Computed values

compound & symmetry & system & functional & lattice thermal conductivity within one 100 nm grain (a) [W/(m K)] & lattice thermal conductivity within one 100 nm grain (b) [W/(m K)] & lattice thermal conductivity within one 100 nm grain (c) [W/(m K)] \\
\hline
Ba2MgP2 & Ibam & at 300 K & r2SCAN+rVV10 & 1.3 & 1.1 & 2.2 \\
PrBr₃ & #176 & absolute temperature 600 K & r2SCAN+rVV10 & 0.69 & 0.69 & 1.4 \\
MgSiTeO₆ & #163 & absolute temperature 300 K & r²SCAN & 12 & 12 & 4.6 \\
ThNCl & #129 & absolute temperature 300 K & r²SCAN & 8.6 & 8.6 & 1.2 \\
LiSrAs & Pnma & at 300 K & r²SCAN & 1.8 & 2.7 & 1.5 \\
PdEuKO₃ & #12 & absolute temperature 300 K & r²SCAN & 2.9 & 3.3 & 1.0 \\
CuIn5Se8 & P-42m & at 300 K & r2SCAN+rVV10 & 2.2 & 2.2 & 1.6 \\
AuRbCl₄ & #15 & absolute temperature 300 K & r2SCAN+rVV10 & 0.48 & 0.42 & 0.38 \\
HfZnBa₂S₅ & #36 & absolute temperature 600 K & r2SCAN+rVV10 & 1.3 & 0.48 & 0.59 \\
ZrGeO₄ & #141 & absolute temperature 600 K & r²SCAN & 5.2 & 5.2 & 6.2 \\
NbTaO₅ & #9 & absolute temperature 600 K & r²SCAN & 2.0 & 1.7 & 1.4 \\
Ba₆TeS₅ & #12 & absolute temperature 600 K & r2SCAN+rVV10 & 1.1 & 1.0 & 1.2 \\
Cr₂AgYO₈ & #82 & absolute temperature 600 K & r²SCAN & 1.5 & 1.5 & 1.1 \\
Cd₂Br₃F & #12 & absolute temperature 300 K & r2SCAN+rVV10 & 0.56 & 2.1 & 1.1 \\
Ca₂BN₂F & #62 & absolute temperature 600 K & r²SCAN & 1.9 & 3.0 & 1.4 \\
W₂InLiO₈ & #15 & absolute temperature 300 K & r²SCAN & 2.6 & 1.9 & 4.1 \\
NbPdCa₂O₆ & #11 & absolute temperature 600 K & r²SCAN & 2.5 & 2.9 & 2.2 \\
βII-FeLi₂SiO₄ & - & absolute temperature 300 K & r2SCAN+U & 8.8 & 3.9 & 4.9 \\
LaWN3 & R3c & at 300 K & r²SCAN & 6.1 & 6.1 & 4.9 \\
Mn₂RbCs₂F₇ & #139 & absolute temperature 300 K & r2SCAN+U & 1.6 & 1.6 & 0.69 \\
ZrCrAgS₄ & #74 & absolute temperature 600 K & r²SCAN & 1.1 & 1.2 & 0.70 \\
AlNa₃H₆ & #14 & absolute temperature 300 K & r²SCAN & 1.8 & 1.9 & 2.0 \\
SrBr2 & P4/n & at 300 K & r2SCAN+rVV10 & 0.59 & 0.59 & 0.47 \\
AgNa₂P₂O₇ & #15 & absolute temperature 300 K & r²SCAN & 1.3 & 1.1 & 1.5 \\